We ran GGA-PBE on NaLiS (space group P4/nmm, No. 129) and found that its volume is 17.8 Å^3/atom.
When LiCaPO4 (lithium calcium phosphate) (space group I-4, No. 82) is calculated with r²SCAN+rVV10, the net spin moment is 0.00 μ_B/atom.
We ran GGA-PBEsol on AlInN2 (space group R3m) (remark: doubtful) and found that its orientationally averaged electronic relative permittivity ε_r,∞ is 6.511 and its direction-averaged n(0) is 2.552.
We ran r²SCAN on AgTaS3 (space group Cmcm) and found that its density is 6.85 g/cc, its E_hull (compound itself excluded from the hull) is -2 meV per atom and its electronic DOS g(E_F) is 0.01 per eV per atom. Experiment gives AgTaS3 (phase not stated) a density of 6.82 g/cm³ (orthorhombic, layered).
When KBr2Cl (space group P21/m) is calculated with DD-RSH-CAM with spin-orbit coupling, the theoretical DD-RSH-CAM direct–fundamental gap difference E_g,dir − E_g is 0.04 eV.
We ran r²SCAN on AlBAs2 (space group P-4m2, No. 115) (-1% (001) biaxial strain) and found that its directionally averaged hole effective mass (harmonic mean) is 0.233 m_e, its strain energy is 2.233 meV per atom and its ⟨σ_∥⟩ (tension positive) is -1.896 GPa.
When Rb2NiF6 (rubidium hexafluoronickelate(IV)) (space group P-3m1, No. 164) is calculated with r²SCAN, the B_0 is 29 GPa.
When TaVC2 (space group P-6m2) is calculated with GGA-PBEsol (remark: doubtful), the room-temperature resistivity is 91.2 micro-ohm cm.
When BaSrPdH4 (space group Pnma, No. 62) is calculated with r²SCAN, the density is 5.09 g/cc, the E_hull (compound itself excluded from the hull) is 1 meV per atom and the E_coh is 3.10 eV atom⁻¹.
We ran r²SCAN+rVV10 on Rb2PaTaSe6 (space group P-3m1, No. 164) (spin-unpolarized) and found that its density is 5.60 g/cc, its E_coh is 4.59 eV atom⁻¹ and its electronic DOS g(E_F) is 0.092 per eV per atom.
We ran GGA-PBE on CuAu-ordered GaAlN2 (space group P-4m2, No. 115) and found that its static dielectric constant κ is 9.6.
We ran GGA-PBE on AlBP2 (space group P-4m2, No. 115) (-2.25% (110) biaxial strain) and found that its theoretical lowest direct bandgap is 0.527 eV.